DFT results

We ran r2SCAN on cubic NpPd3 and found that its theoretical fundamental gap including spin–orbit effects is 0.00 eV.
When Mg4Pt2Au [R-3m] is calculated with r2SCAN, the theoretical fundamental gap including spin–orbit effects is 0.00 eV.
When a random alloy of Ba2LaNb0.5Bi0.5O6 [C2/m] is calculated with HSE06, the theoretical fundamental gap including spin–orbit effects is 3.86 eV.
We ran HSE06 on a disordered solid solution of In2.5Ga4.5Te10 [#155] and found that its theoretical fundamental gap including spin–orbit effects is 1.60 eV, its theoretical minimum vertical gap between the valence and conduction bands is 1.69 eV and its theoretical bowing constant of the band gap is -0.01 eV.
We ran r2SCAN on Mg4IrPt2 [#166] and found that its theoretical fundamental gap including spin–orbit effects is 0.00 eV.
We ran r2SCAN on IrGa4Al [#140] and found that its theoretical fundamental gap including spin–orbit effects is 0.00 eV.
We ran HSE06 on Ba2InSb2 [#36] and found that its theoretical fundamental gap including spin–orbit effects is 0.00 eV.
When CaZn2As2 [P-3m1] (temperature: 600, carriers: electrons, doping: 19) is calculated with r2SCAN's bands with HSE06's correction to the gap (with spin-orbit coupling), the theoretical fundamental gap including spin–orbit effects is 1.13 eV.
When a disordered solid solution of Ba5Nb2.5Ta1.5O15 [#164] is calculated with HSE06, the theoretical fundamental gap including spin–orbit effects is 4.18 eV, the theoretical minimum vertical gap between the valence and conduction bands is 4.27 eV, the theoretical bowing constant of the band gap is 0.40 eV and the band gap bowing with SOC is 0.28 eV.
When Y3RhAu2Zn3 [#189] is calculated with r2SCAN, the theoretical fundamental gap including spin–orbit effects is 0.00 eV.
We ran HSE06 on BaSrAu2Bi2 [#164] and found that its theoretical fundamental gap including spin–orbit effects is 0.00 eV.
We ran r2SCAN+rVV10 on Ag4HgCl8 [#2] and found that its theoretical fundamental gap including spin–orbit effects is 0.00 eV.
We ran r2SCAN on Sc3Au4Zn [#123] and found that its theoretical fundamental gap including spin–orbit effects is 0.00 eV.
When PdPtAg [#156] is calculated with r2SCAN, the theoretical fundamental gap including spin–orbit effects is 0.00 eV.
When ScCuSn [#189] is calculated with HSE06, the theoretical fundamental gap including spin–orbit effects is 0.00 eV.
When SrNiPtGe2 [#119] is calculated with r2SCAN, the theoretical fundamental gap including spin–orbit effects is 0.00 eV.
When AgAu3Sc4O8 [#194] is calculated with HSE06, the theoretical fundamental gap including spin–orbit effects is 2.79 eV.
We ran r2SCAN on Hf4ZrRh [#123] and found that its theoretical fundamental gap including spin–orbit effects is 0.00 eV.
When MgAuAl [#189] is calculated with r2SCAN, the theoretical fundamental gap including spin–orbit effects is 0.00 eV.
We ran r2SCAN+rVV10 on Y2ScZrSb4 [P2/m] and found that its theoretical fundamental gap including spin–orbit effects is 0.00 eV.
When SrPt2CuSi2 [#164] is calculated with r2SCAN, the theoretical fundamental gap including spin–orbit effects is 0.00 eV.
We ran r2SCAN on Y3C2Sb [#194] and found that its theoretical fundamental gap including spin–orbit effects is 0.00 eV.
We ran r2SCAN on Rh3IrAl4 [#47] and found that its theoretical fundamental gap including spin–orbit effects is 0.00 eV.
When PtCu6Au3 [#11] is calculated with r2SCAN, the theoretical fundamental gap including spin–orbit effects is 0.00 eV.